First-principles data

CuBS2 (I-42d), Ni on Cu's site
functional: r²SCAN, against HSE06's band edges
depth of the donor charge transition level from the CBM: 2.23 eV
acceptor level above the VBM: 1.96 eV
deepest defect transition level, from the nearer of the VBM and CBM: 0.80 eV
acceptor-related emission peak energy: 1.82 eV
classical barrier for nonradiative carrier capture: 5.63 eV

La3GaO6 (lanthanum gallium oxide) (Cmc21, No. 36), C(i)
functional: r²SCAN, against HSE06's band edges
depth of the donor charge transition level from the CBM: 2.34 eV
acceptor level above the VBM: 3.19 eV
deepest defect transition level, from the nearer of the VBM and CBM: 2.34 eV